Simulation summary

Within r2SCAN+rVV10, TaZr₂Ge₂ (space group P4/mbm) is found to have a shear modulus of 104 GPa and an E-modulus of 255 GPa.